First-principles data

C7H5NS5 in P-1, uniaxially strained by -1.5% along [100], zero transverse strain
functional: HISS
calculated min. direct gap: 2.075 eV
reciprocal of the direction-averaged inverse hole effective mass: 1.322 m_e

ZrPtSe3Te in P3m1
functional: vdW-DF
remark: doubtful: the gap is so narrow that the bands may be crossed or inverted
calculated min. direct gap: 0.558 eV

In6P5As in Pmm2
functional: LAK
calculated min. direct gap: 1.324 eV

TiSn3S6Se2 in R-3m
functional: r2SCAN
calculated min. direct gap: 0.739 eV

Cd8SeS3Te4 in Pm, at p = 1 GPa
functional: HSE12s
calculated min. direct gap: 0.932 eV

zirconium(IV) molybdate in P-3m1, [11-20] axis strained uniaxially by +2%
functional: LDA
remark: doubtful: the cells may differ in a second way, such as a distortion that only some of them made, so their differences needn't come from the stated change
calculated min. direct gap: 2.930 eV

CsRbBr2F2 in I4mm, at p = 4 GPa
functional: B3LYP+SOC
calculated min. direct gap: 3.889 eV

CH4N2Se in P4/nmm, at p = 1 GPa
functional: LDA
calculated min. direct gap: 3.510 eV

Cs2HgS2 in I4/mmm
functional: HSE06
calculated min. direct gap: 3.114 eV

barium disulfide in I4/mcm, at the lattice parameters of SrS2
functional: HSE12
calculated min. direct gap: 3.003 eV

SbSe2S3F in P1
functional: HSE06+D3(BJ)
calculated min. direct gap: 1.478 eV
reciprocal of the direction-averaged inverse hole effective mass: 0.568 m_e

Sr3Al3Si2SbO14 in P321, under biaxial strain of +1.5% in the (0001) plane, other dimensions fixed
functional: HSE06
calculated min. direct gap: 5.867 eV
E_strained − E_unstrained: 4.060 meV/atom
half-trace of the in-plane stress tensor (compression negative): 3.478 GPa